Simulation summary

Within GGA-PBEsol, C14 HfMn₂ in P6₃/mmc, No. 194 is found to have a spin moment at the Hf site of 0.05 μ_B and a spin moment at the Mn site of 0.71 μ_B.